DFT results

compound & symmetry & theory & spin moment of Sc [μB] \\
\hline
Al1 Sc2 & P6$_{3}$/mmc & revTPSS & 0.00 \\
hcp Sc & P6$_{3}$/mmc & B3LYP & 0.47 \\